Computed values

PtNb2 (space group P4/nmm, no. 129) by mBEEF → conventional cell volume 100.4 Å³, number of formula units Z 2